When GaIr2O6 (space group P42/mnm, #136) is calculated with r²SCAN (remark: the magnetic order is undecided), the net moment per formula unit is 0.00 μB.